At the r2SCAN+U level, CsK₂CeF₆ [#146] shows an energy above hull of 46 meV/atom and a density of 3.45 g/cm³.

At the r2SCAN+rVV10 level, CuSbTe [#62] shows a field gradient Vzz (Cu) of 3.50 ×10²¹ V/m², a field gradient's asymmetry (Cu) of 0.56, a quadrupole coupling size (Cu) of 18.6 MHz, a highest NQR line (Cu) of 9.79 MHz, a field gradient Vzz (Sb) of -20.9 ×10²¹ V/m² and a field gradient's asymmetry (Sb) of 0.43.